DFT results

Calculations on VHg3O2F6 (#12) with HSE06 hybrid DFT yield a max abs(m) in V atomic spheres of 0.78 Bohr magnetons. Calculations on Mn2Ba4O7 (#64) with HSE06 hybrid DFT yield a max abs(m) in Mn atomic spheres of 3.23 Bohr magnetons. With HSE06 hybrid DFT, we obtain for tetragonal Mn2Ca3O7 a max abs(m) in Mn atomic spheres of 2.50 Bohr magnetons. Calculations on AuSb2O6 (#136) with HSE06 hybrid DFT yield a max abs(m) in Au atomic spheres of 0.54 Bohr magnetons.